First-principles data

r2SCAN+rVV10 run on Rb3Y2NpSe6 in C2/m finished: maximum spin moment within an atomic sphere = 3.74 μ_B
r2SCAN+U run on TlBi2FeO6 in P21/c finished: maximum spin moment within an atomic sphere = 3.98 μ_B, ΔE (lowest non-altermagnetic order minus lowest altermagnetic order) = -0.9 meV per magnetic atom